Task: estimate the vdW-DF2 result for orthorhombic La2Lu4IrTe2 in Amm2, orthorhombic.
Answer: unit cell volume 553.9 Å³ and number of atoms in the cell 18

Task: estimate the DFT (r2SCAN) result for BaAl2Si2 in I4/mmm.
Answer: volume of the conventional unit cell 230.1 Å³, number of formula units Z 2 and volume per atom 23.01 Å³

Task: estimate the revPBE result for cubic NbTa in Pm-3m, cubic.
Answer: cell volume 36.94 Å³, number of atoms in the cell 2 and volume per atom 18.47 Å³

Task: estimate the DFT (LDA) result for cubic AuSnSb in F-43m, cubic.
Answer: volume of the conventional unit cell (12 atoms) 296.7 Å³ and volume per atom 24.73 Å³